According to PET-OMat-S (machine-learned potential), FeMnPt₃Ni (space group P4mm) (remark: not the ground state) has a volume of 13.1 Å³ per atom.

According to r²SCAN, Sc₃Ru₂IrAl₃ (space group P6̄2m) has a states at Fermi level with spin-orbit coupling of 0.67 per eV per atom and a cohesive energy with spin-orbit coupling of 5.33 eV/atom.

At the r²SCAN+rVV10 with HSE06 band edges level, Im-3m Na(100) on Fm-3m GeTe(100) (remark: this method failed a lab check: a barrier's change between two metals on one substrate) shows an electron barrier of -0.0437 eV and a hole barrier of 0.325 eV.

According to rVV10, SO₂ (space group P2₁2₁2₁) (2 GPa) has a lowest optical phonon at the zone centre (negative if imaginary) of 73.41 cm⁻¹.

According to HISS, substitutional Ir on the Pb site (Ir(Pb)) (site 1 of 2) in Pb₃O₄ (space group Pbam) (1-in-12 replacement) has a net spin moment of the cell of 1 μB and a largest spin moment on one atom of 0.622 μB.

According to r²SCAN, K₇Fe₅S₁₀ (space group C2/c) has a Curie Weiss temperature of -645 K.

According to r²SCAN, LaIr₄Ga₆ (space group P6̄m2) has an absorption of a small sphere in water (400 to 700 nm) of 17 μm²/μm³ and an absorption of a small sphere in water (700 to 1350 nm) of 4.6 μm²/μm³.

At the r²SCAN shifted to the HSE06 gap level, KNaPbF6 (space group P-31c) shows a refractive index at 589 nm (across c) of 1.44 and a refractive index at 589 nm (along c) of 1.43.

At the HSE06 level, the (101̄0) surface of HgTe (space group P3₂21) (Te termination above Hg, from the bulk band edges) shows a surface electron affinity of 4.14 eV. In the lab, HgTe (F-43m) shows a surface electron affinity of 5.5 eV.

At the PBEsol level, substitutional Mo on the Cr site (Mo(Cr)) (site 5 of 5) in Ta₃Cr₅N₄ (space group P4mm) (dopant: Mo, 10%) (remark: doubtful) shows a density of states within about 0.4 eV of the Fermi level of 0.401 states/eV per atom, a spin polarisation near the Fermi level of 5.98 %, a net spin moment of the cell of 3.308 μB and a largest spin moment on one atom of 1.987 μB.

At the r²SCAN+rVV10 shifted to the HSE06 gap level, Ba₃P₂Se₈ (space group P3̄m1) shows a calculated onset above band gap of 0.74 eV, an onset of direct absorption at 10 per μm of 3.35 eV, a direct absorption at 589 nm of 0.21 per μm and an efficiency of an ideal solar cell 0.5 μm thick by direct absorption of 10.9 %.

At the AM05 level, HfSiC₂ (space group Pmc2₁) (-1.2% equibiaxial strain in (001)) shows a volume of 12.5 Å³ per atom.